Q: What does HSEsol give for GeKS₄Y in P2₁?
A: The cell volume V (14 atoms) is 348.6 Å³ and the volume per atom is 24.90 Å³.

Task: estimate the PBEsol result for B₂CoMnNi₂ in Fmm2.
Answer: volume of the unit cell (Z = 4) 205.3 Å³ and volume per atom 8.555 Å³

Task: estimate the r²SCAN+D4 result for ZnIn₂O₄ (zinc indate) in R3m.
Answer: unit-cell volume (hexagonal axes) 272.0 Å³, number of formula units Z 3 and volume per atom 12.95 Å³

Task: estimate the PBEsol result for C₃Ge₃PbZr₅ in P3m1.
Answer: unit cell volume (12 atoms) 240.1 Å³